Compound  Space group  System  Theory  Remark  Result  lab value
Zr4Ir7Ge6  Im-3m  -  r²SCAN  -  ΔH_f -0.86 eV/atom  -
monoclinic CoNaO₄Ta  P2₁/c, #14  -  r2SCAN+U  -  net spin moment 0.00 μB per atom  -
LaCu2GaSi  I4mm  -  r²SCAN  -  EFG tensor eigenvalue V_zz for Si 2.71 ×10²¹ V/m²; η of the EFG at Si 0.00  -
HfZrMn4  F-43m  +1% uniaxial strain along [110]  GGA-PBEsol  -  lowest optical phonon frequency at Γ (imaginary shown as negative) 130.8 cm^-1  -
triclinic C₄H₁₂I₄N₂  P1̄, #2  at a pressure of 9 GPa  M06-2X  -  calculated direct gap E_g,dir 4.762 eV  -
awaruite (FeNi₃)  -  -  PBEsol+SOC  -  net spin moment 1.18 μB per atom  saturation moment per atom 1.2 μB (Cu3Au type, ordered, approximate)
orthorhombic niobium triselenide  Cmcm, #63  -  r2SCAN+rVV10  -  ρλ product along the least favorable axis 82.0 ×10⁻¹⁶ Ω m²  -
tetragonal B₂Ca₂O₇Si  P4̄2₁m, #113  -  r²SCAN  -  energy above hull (E_hull) 0.0 meV per atom; cohesive energy (E_coh) 6.50 eV/atom; crystal density 3.31 g/cm^3  -
monoclinic C₆H₄N₂Se  P2₁/c, #14  at a pressure of 6 GPa  DFT-LDA  -  calculated electronic band gap 2.73 eV  -
SrTiO3  P4mm  O vacancy, site 1b at 0.5 0.5 0.02  HSE  further charges may be stable; By its imaginary polar vibration the perfect crystal would distort at 0 K, and these numbers are for the undistorted form  (+1/+2) CTL above the VBM 3.36 eV; (+1/+2) CTL below the CBM 0.00 eV; (0/+1) CTL above the VBM 3.36 eV; (0/+1) CTL below the CBM 0.00 eV  -
tetragonal Rh₂Zn₃  P4/m, #83  -  r²SCAN  -  minimum rhodium–zinc bond distance d_min 2.53 Å; Zn–Zn nearest-neighbor distance 2.70 Å  -
hexagonal Cu₄Si₂Y₃  P6̄2m, #189  -  r²SCAN  -  real permittivity ε′ at 633 nm 4.4; imaginary dielectric function ε_2(633 nm) 15  -
monoclinic NiPd₂Rh₇  C2, #5  -  PET-OMat-S (machine-learned potential)  -  cell volume per atom 14.0 Å³/atom  -
K3AlF6  Fm-3m  -2% biaxial strain in the (001) plane  HSE  -  calculated electronic band gap 8.74 eV  -
Hf2TaWC4  Cmmm  -  HSE  -  calculated electronic band gap 0.00 eV  -
tetragonal In₈N₇Sb  P4̄m2, #115  -  r²SCAN  -  cell volume per atom 17.4 Å³/atom  -
Sc3SiN  P4/mbm  -  r²SCAN  -  ħω_p 3.04 eV; √⟨v_F²⟩ 3.08 ×10⁵ m/s; resistivity–mean free path product (ρλ) 17.8 ×10⁻¹⁶ Ω m²; plasma frequency along the direction where it is lowest 2.98 eV; maximum Drude plasma frequency 3.14 eV; figure of merit ρλ along the optimal transport axis 15.3 ×10⁻¹⁶ Ω m²  -
triclinic Co₅MgNiO₁₂  P1, #1  -  r2SCAN+U+rVV10  -  energy above hull (E_hull) 136 meV per atom; crystal density 5.10 g/cm^3  -
monoclinic Se₄TeZr  C2/m, #12  -  r2SCAN+rVV10  -  hole effective mass m_h* harmonically averaged over directions 0.178 m₀  -
monoclinic FO₄Sb₃  P2/c, #13  -  r²SCAN  has imaginary modes; without LO-TO splitting  highest Γ-point phonon frequency 762 cm^-1  -
Cs2Ce2HfSe6  C2/m  -  r2SCAN+rVV10  -  cell volume per atom 35.0 Å³/atom  -
monoclinic I₆LiU  C2, #5  -  r2SCAN+rVV10  -  m*_DOS (electrons) 14 m₀; effective DOS N_c (T = 300 K) 1.3e+21 per cm³; energy offset of the next same-spin conduction band 0.00 eV; valence-band hole effective mass 1.2 m₀; density of states effective mass of holes 1.8 m₀; N_v at 300 K 6.2e+19 per cm³  -
CsHgPO4  Pnma  -  r²SCAN  -  EFG tensor eigenvalue V_zz for Cs 2.54 ×10²¹ V/m²; η of the EFG at Cs 0.02; magnitude of the Cs quadrupole coupling constant 0.211 MHz; highest Cs NQR frequency 0.045 MHz; EFG tensor eigenvalue V_zz for P -3.06 ×10²¹ V/m²; η of the EFG at P 0.82  -
BiNi2ScO6  R3  -  r2SCAN+U  -  m_e* in the ab plane 0.54 m₀; electron m* (∥ c) 0.65 m₀  -